DFT results

Boltzmann equation in r2SCAN+U predicts that MgFeGe₂O₆ in #15 (temperature: 300) has a mean width of the phonons, as a share of their frequency, at 300 K by the Boltzmann equation in r2SCAN+U of 1.32 % and a share of the lattice thermal conductivity that is tunnelling between modes at 300 K by the Boltzmann equation in r2SCAN+U of 4.50 %.